DFT results

HSE06 hybrid DFT gives Ga$_{\mathrm{Be}}$ in wurtzite beryllium oxide a (1-/1+) thermodynamic transition level above the valence band edge of 7.03 eV, a (1-/1+) thermodynamic transition level below the conduction band edge of 2.54 eV, a (3-/1-) thermodynamic transition level above the valence band edge of 8.74 eV and a (3-/1-) thermodynamic transition level below the conduction band edge of 0.83 eV.

r²SCAN+rVV10 with HSE06 band edges gives V$_{\mathrm{Ag}}$ in AgZnInTe$_{3}$ (Cm, monoclinic) a (1-/0) thermodynamic transition level above the valence band edge of 0.03 eV and a (1-/0) thermodynamic transition level below the conduction band edge of 0.99 eV.

PBE0 gives C on O's site next to W on Hf's site in monoclinic HfO2 (P21/c) (remark: the host may rearrange around C_O–W_Hf(+7); C_O–W_Hf(+7) may not be converged; C_O–W_Hf(+5) has rearranged away from the named sites; C_O–W_Hf can rearrange into a lower defect) a (5+/7+) thermodynamic transition level above the valence band edge of 1.91 eV.

r2SCAN meta-GGA predicts that interstitial O in beta-Si3N4 (P63/m) has a (0/1+) thermodynamic transition level above the valence band edge of -0.55 eV.

r²SCAN with HSE06 band edges gives Mg$_{\mathrm{Y}}$ in yttrium thiophosphate (YPS$_{4}$) (I4$_{1}$/acd, tetragonal) (8a site at (0, 0.25, 0.38)) a (1-/0) thermodynamic transition level above the valence band edge of 0.78 eV and a (1-/0) thermodynamic transition level below the conduction band edge of 2.43 eV.

HSE06 hybrid DFT predicts that Sb on Te's site in MgGeTeO6 (P-31c) (remark: further charges may be stable) has a (1-/0) thermodynamic transition level above the valence band edge of 1.13 eV and a (1-/0) thermodynamic transition level below the conduction band edge of 3.60 eV.

r2SCAN meta-GGA gives Hf on La's site in amorphous LaAlO3 (mean over sites) (remark: the same calculation in HSE06 failed its lab check; a learned potential made the glass) a (0/1+) thermodynamic transition level above the valence band edge of 3.89 eV, a (1-/0) thermodynamic transition level above the valence band edge of 3.91 eV and a (1-/1+) thermodynamic transition level above the valence band edge of 3.90 eV.

HSE06 hybrid DFT gives V$_{\mathrm{O}}$ in Tm$_{4}$O$_{4}$(BO$_{3}$)Cl (P2$_{1}$/c, monoclinic) (site multiplicity 4, Wyckoff letter e, coordinates 0.08 0.62 0.59) (remark: further charges may be stable; 4f levels left out) a (1+/2+) thermodynamic transition level above the valence band edge of 4.01 eV, a (1+/2+) thermodynamic transition level below the conduction band edge of 2.53 eV, a (0/1+) thermodynamic transition level above the valence band edge of 4.53 eV, a (0/1+) thermodynamic transition level below the conduction band edge of 2.00 eV, a (1-/0) thermodynamic transition level above the valence band edge of 5.81 eV and a (1-/0) thermodynamic transition level below the conduction band edge of 0.73 eV.

HSE06 hybrid DFT gives interstitial O in In2MoO4(TeO3)2 (P21/c) a (0/2+) thermodynamic transition level above the valence band edge of 1.21 eV, a (0/2+) thermodynamic transition level below the conduction band edge of 2.71 eV, a (2-/0) thermodynamic transition level above the valence band edge of 2.35 eV and a (2-/0) thermodynamic transition level below the conduction band edge of 1.57 eV.

HSE06 hybrid DFT predicts that V$_{\mathrm{Ge}}$ in Zn$_{2}$GeSiN$_{4}$ (P2$_{1}$, monoclinic) has a (1+/2+) thermodynamic transition level above the valence band edge of 1.23 eV, a (1+/2+) thermodynamic transition level below the conduction band edge of 2.93 eV, a (0/1+) thermodynamic transition level above the valence band edge of 1.95 eV, a (0/1+) thermodynamic transition level below the conduction band edge of 2.21 eV, a (1-/0) thermodynamic transition level above the valence band edge of 2.67 eV and a (1-/0) thermodynamic transition level below the conduction band edge of 1.49 eV.

r²SCAN+rVV10 with HSE06 band edges gives Si$_{\mathrm{C}}$ in pentacene (C$_{22}$H$_{14}$) (P2$_{1}$, monoclinic) (2a site at (0.45, 0.62, 0.85)) a (1-/0) thermodynamic transition level above the valence band edge of 2.88 eV and a (1-/0) thermodynamic transition level below the conduction band edge of 0.08 eV.

HSE06 hybrid DFT predicts that Te vacancy in Cs2Te3 (Cmc21) (site 8b at 0.25 0.33 0.85) has a (1+/2+) thermodynamic transition level above the valence band edge of 0.28 eV, a (1+/2+) thermodynamic transition level below the conduction band edge of 0.89 eV, a (0/1+) thermodynamic transition level above the valence band edge of 0.42 eV and a (0/1+) thermodynamic transition level below the conduction band edge of 0.75 eV.